First-principles data

| crystal | functional | remark | p-SBH [eV] |
|---|---|---|---|
| PbTa–a-HfO2 interface | r2SCAN with HSE06 band edges | a learned potential made the glass; doubtful | 3.528 |
| Pd3Pt–a-Al2O3 interface | r2SCAN with HSE06 band edges | a learned potential made the glass; doubtful | 3.25 |
| rhombohedral PdCoO2 (01-15)/rhombohedral Bi2Se3 (0001) Schottky contact | r2SCAN+rVV10 with HSE06 band edges | this method failed a lab check: a barrier's change between two metals on one substrate | 0.68 |
| crystalline HfTaC2 on amorphous HfO2 | r2SCAN with HSE06 band edges | a learned potential made the glass; doubtful | 4.176 |